Computed values

Al₂Au₁₀La [Fmmm] / DFT-r2SCAN / 5d-projected local density of states at the Fermi level per eV per lanthanum atom 0.75 / 4f-projected local density of states at the Fermi level per eV per lanthanum atom 0.092 / 5d-projected local density of states at the Fermi level per eV per gold atom 0.085 / 3p-projected local density of states at the Fermi level per eV per aluminum atom 0.32
Pt₆Se [R3̄m] / DFT-PBEsol / cell volume per atom 15.4 Å³ per atom
CuBS₂ [I4̄2d] / DFT-r2SCAN / Fröhlich coupling constant α_h 0.25 / Fröhlich coupling constant α_e 0.18
CuBiSrOSe₂ [P2₁/m] / r2SCAN + spin-orbit coupling (remark: The undoped crystal's own electrons and holes change the coefficient by 10 μV/K or more up to 10¹⁸ per cm³ at 600 K and up to 10¹⁹ at 900 K, and the second set's often at heavier doping and lower temperature too. Those values, of which some even have their sign reversed, hang on the gap, and on giving electrons and holes the same relaxation time. r2SCAN usually makes a gap too narrow. HSE06 gives these bands a gap of 1.40 eV) / intrinsic Seebeck coefficient at 600 K -458 uV/K / intrinsic Seebeck coefficient at 900 K -301 uV/K